First-principles data

Task: estimate the Hartree-Fock result for Ba3Mg2Cu2P4 (P-3m1).
Answer: cell volume (Z = 1) 299.0 Å³ and volume per atom 27.18 Å³

Task: estimate the DFT (PBEsol) result for monoclinic InAsS (P2$_{1}$/m).
Answer: cell volume (Z = 2) 128.1 Å³